rutile O₂Sn (space group P4₂/mnm) by Kwant, on bands from HSE06 with spin-orbit coupling (remark: or more) -> tunnelling resistance at zero bias 5 log₁₀ of Ω cm²